Q: What does a dielectric-dependent hybrid with spin–orbit coupling give for the interface of β-Al$_{0.25}$Ga$_{1.75}$O$_{3}$ with β-In$_{0.25}$Ga$_{1.75}$O$_{3}$ grown on β-In$_{0.25}$Ga$_{1.75}$O$_{3}$($\bar{2}$01) (remark: this method failed a lab check: barrier for holes)?
A: The valence band step from β-In$_{0.25}$Ga$_{1.75}$O$_{3}$ to β-Al$_{0.25}$Ga$_{1.75}$O$_{3}$ is -0.071 eV.

Task: estimate the HSE06 result for tetragonal Fe$_{8}$Sr$_{8}$O$_{23}$.
Answer: calculated band gap in one spin channel 1.93 eV

Q: What does HSE06 give for monoclinic V$_{2}$NiSe$_{4}$ (C2/m, #12)?
A: The calculated E$_{g}$ (direct) is 1.14 eV.

Task: estimate the PBEsol+DMFT at 600 K with a fixed double counting result for cubic CrTi$_{6}$Te (Pm$\bar{3}$, #200) (double counting: fixed, bands: pbesol, kelvin: 600).
Answer: magnetic-ion PDOS normalized to the total DOS at the poorer DMFT gap edge (0 when the gap is absent or determined by a wide band) 0.00 %

Q: What does PBEsol give for hexagonal Zn$_{6}$La$_{2}$Ca (P6/mmm, #191)?
A: The ΔH$_{f}$ is -0.30 eV atom⁻¹.

Q: What does r2SCAN+rVV10 give for orthorhombic PdCo$_{2}$Cs$_{2}$Se$_{4}$ (Fmmm, #69)?
A: The average Bader volume of Cs is 35.7 Å³, the average Bader volume of Co is 14.8 Å³, the average Bader volume of Pd is 21.0 Å³ and the average Bader volume of Se is 29.9 Å³.

Task: estimate the r2SCAN result for tetragonal Pt$_{5}$Ba$_{2}$Si (I4mm, #107).
Answer: worst-axis ρ$_{0λ}$ 59.2 ×10⁻¹⁶ Ω m²

Q: What does HSE06 with spin–orbit coupling give for Cu2HgSiSe4 (Pmn21)?
A: The intrinsic σ/τ at 600 K is 0.00020 ×10¹⁸ per Ω m s and the intrinsic σ/τ at 900 K is 0.010 ×10¹⁸ per Ω m s.

Q: What does PBEsol give for trigonal V$_{2}$Ta$_{3}$CN$_{4}$ (P3m1, #156)?
A: The calculated energy gap is 0.00 eV.

Task: estimate the r2SCAN result for Sc7BCl12 (R3) (at 300 K).
Answer: median phonon MFP for thermal transport 30 nm, median v$_{g}$ of heat-carrying phonons 2.6 km/s and median lifetime of heat-carrying phonons 11 ps

Task: estimate the r2SCAN result for monoclinic Zn$_{3}$IrSr$_{3}$ (C2/m, #12).
Answer: worst-axis ρ$_{0λ}$ 36.6 ×10⁻¹⁶ Ω m²

Q: What does HSE06 give for the $\mathrm{B_{Ge}}$–$\mathrm{Sn_{Ge}}$ center in zinc blende SiGe (chemically ordered alloy) (remark: B_Ge–Sn_Ge(-1) can rearrange into a lower defect; shallow levels aren't counted)?
A: The equilibrium charge state over the whole gap is -1 e.